DFT results

At the DFT (r2SCAN) level, K2NaCa2TiSi7O19(OH) (space group P-1) shows a band-gap shift per unit pressure of 34.3 meV/GPa, a calculated ∂E_g/∂(ln V) of -2.15 eV, a calculated volume deformation potential of the minimum direct band gap of -2.15 eV and a bulk modulus B of 62.7 GPa. According to r2SCAN+rVV10, BaAgAsSe3 (space group C2/m) has a band-gap shift per unit pressure of -94.2 meV/GPa, a calculated ∂E_g/∂(ln V) of 3.28 eV, a calculated volume deformation potential of the minimum direct band gap of 3.20 eV and a bulk modulus B of 34.8 GPa. At the DFT (r2SCAN) level, Ag2GaSbS4 (space group Pmn2_1) shows a band-gap shift per unit pressure of -49.7 meV/GPa, a calculated ∂E_g/∂(ln V) of 2.21 eV, a calculated volume deformation potential of the minimum direct band gap of 1.30 eV and a bulk modulus B of 44.5 GPa. According to DFT (r2SCAN), pre-perovskite lead titanate (space group I4/m) has a band-gap shift per unit pressure of -29.1 meV/GPa, a calculated ∂E_g/∂(ln V) of 1.77 eV, a calculated volume deformation potential of the minimum direct band gap of 1.77 eV and a bulk modulus B of 60.8 GPa. In experiments on PbTiO3 (tetragonal perovskite, P4mm), the bulk modulus is 85.7 GPa (X-ray diffraction). According to r2SCAN+rVV10, C4H9Cl3Sn (space group P2_1/m) has a band-gap shift per unit pressure of -72.5 meV/GPa, a calculated ∂E_g/∂(ln V) of 0.68 eV, a calculated volume deformation potential of the minimum direct band gap of 0.56 eV and a bulk modulus B of 9.3 GPa. At the DFT (r2SCAN) level, post-perovskite alumina shows a band-gap shift per unit pressure of 47.2 meV/GPa, a calculated ∂E_g/∂(ln V) of -9.73 eV, a calculated volume deformation potential of the minimum direct band gap of -9.73 eV and a bulk modulus B of 206 GPa. In the lab, Al2O3 (corundum, R-3c) shows a bulk modulus of 253 GPa (adiabatic). According to r2SCAN+rVV10, TaRhS4 (space group Pmn2_1) has a band-gap shift per unit pressure of -42.1 meV/GPa, a calculated ∂E_g/∂(ln V) of 1.45 eV, a calculated volume deformation potential of the minimum direct band gap of 1.61 eV and a bulk modulus B of 34.4 GPa. At the r2SCAN+rVV10 level, Cd3Te2Se (space group Cc) shows a band-gap shift per unit pressure of 60.3 meV/GPa, a calculated ∂E_g/∂(ln V) of -2.79 eV, a calculated volume deformation potential of the minimum direct band gap of -2.79 eV and a bulk modulus B of 46.2 GPa. According to DFT (r2SCAN), LiPdGaO4 (space group Imma) has a band-gap shift per unit pressure of 7.7 meV/GPa, a calculated ∂E_g/∂(ln V) of -1.03 eV, a calculated volume deformation potential of the minimum direct band gap of -0.47 eV and a bulk modulus B of 133 GPa. At the DFT (r2SCAN) level, LiB6C (space group Amm2) shows a band-gap shift per unit pressure of -7.3 meV/GPa, a calculated ∂E_g/∂(ln V) of 1.44 eV, a calculated volume deformation potential of the minimum direct band gap of 1.09 eV and a bulk modulus B of 198 GPa. According to r2SCAN+rVV10, C9H6F3NOS (space group P2_1) has a band-gap shift per unit pressure of -138 meV/GPa, a calculated ∂E_g/∂(ln V) of 1.55 eV, a calculated volume deformation potential of the minimum direct band gap of 1.52 eV and a bulk modulus B of 11.2 GPa. At the DFT (r2SCAN) level, Sr2RuO5 (space group Pnma) shows a band-gap shift per unit pressure of -4.5 meV/GPa, a calculated ∂E_g/∂(ln V) of 0.44 eV, a calculated volume deformation potential of the minimum direct band gap of 0.33 eV, a d(log moment)/d(log volume) of 0.19 and a bulk modulus B of 99.0 GPa. According to DFT (r2SCAN), Sr2Sc2O5 (space group P4/mmm) has a band-gap shift per unit pressure of 9.3 meV/GPa, a calculated ∂E_g/∂(ln V) of -1.11 eV, a calculated volume deformation potential of the minimum direct band gap of -1.11 eV and a bulk modulus B of 119 GPa. At the r2SCAN+rVV10 level, TlDyP2Se6 (space group P2_1) (remark: 4f levels left out) shows a band-gap shift per unit pressure of -104 meV/GPa, a calculated ∂E_g/∂(ln V) of 3.00 eV, a calculated volume deformation potential of the minimum direct band gap of 2.61 eV and a bulk modulus B of 28.9 GPa. At the r2SCAN+rVV10 level, C6H8AuCl5N4 (space group C2/c) shows a band-gap shift per unit pressure of -151 meV/GPa, a calculated ∂E_g/∂(ln V) of 2.50 eV, a calculated volume deformation potential of the minimum direct band gap of 2.47 eV and a bulk modulus B of 16.5 GPa. According to r2SCAN+U, Mg3Fe2O7 (space group Cmc2_1) has a band-gap shift per unit pressure of -9.5 meV/GPa, a calculated ∂E_g/∂(ln V) of 1.53 eV, a calculated volume deformation potential of the minimum direct band gap of 1.46 eV, a d(log moment)/d(log volume) of 0.25 and a bulk modulus B of 160 GPa. At the r2SCAN+rVV10 level, Y2AgAuS4 (space group P-6m2) shows a band-gap shift per unit pressure of -63.2 meV/GPa, a calculated ∂E_g/∂(ln V) of 3.35 eV, a calculated volume deformation potential of the minimum direct band gap of 3.68 eV and a bulk modulus B of 53.1 GPa. According to DFT (r2SCAN), Na3BiO3 (space group I-43m) has a band-gap shift per unit pressure of -12.1 meV/GPa, a calculated ∂E_g/∂(ln V) of 0.55 eV, a calculated volume deformation potential of the minimum direct band gap of 0.37 eV and a bulk modulus B of 45.0 GPa. According to DFT (r2SCAN), BaLaF5 (space group C2/c) has a band-gap shift per unit pressure of 33.8 meV/GPa, a calculated ∂E_g/∂(ln V) of -2.16 eV and a bulk modulus B of 64.0 GPa. According to DFT (r2SCAN), cadmium mercury thiocyanate (HgCd(SCN)4) (space group I-4) has a band-gap shift per unit pressure of -80.6 meV/GPa, a calculated ∂E_g/∂(ln V) of 0.61 eV, a calculated volume deformation potential of the minimum direct band gap of 1.57 eV and a bulk modulus B of 7.6 GPa. According to r2SCAN+rVV10, NaTlAl2Cl8 (space group R-3) has a band-gap shift per unit pressure of 91.1 meV/GPa, a calculated ∂E_g/∂(ln V) of -1.63 eV, a calculated volume deformation potential of the minimum direct band gap of -1.58 eV and a bulk modulus B of 17.9 GPa. According to r2SCAN+rVV10, C9H11ClN2O (space group P-1) has a band-gap shift per unit pressure of -130 meV/GPa, a calculated ∂E_g/∂(ln V) of 1.67 eV, a calculated volume deformation potential of the minimum direct band gap of 1.60 eV and a bulk modulus B of 12.8 GPa. According to r2SCAN+U, TiV3O8 (space group Cc) has a band-gap shift per unit pressure of -30.7 meV/GPa, a calculated ∂E_g/∂(ln V) of 5.16 eV, a calculated volume deformation potential of the minimum direct band gap of 3.41 eV, a d(log moment)/d(log volume) of 0.34 and a bulk modulus B of 168 GPa.